Calculated properties

crystal & symmetry & functional & geometric thickness of one layer (without vdW radii) [Å] & centre-to-centre layer separation in the crystal [Å] & shortest interatomic distance between layers [Å] \\
\hline
Bi$_2$AgRbBr$_8$ & P$\bar{1}$, #2 & r2SCAN+rVV10 & 3.42 & 6.11 & 3.75 \\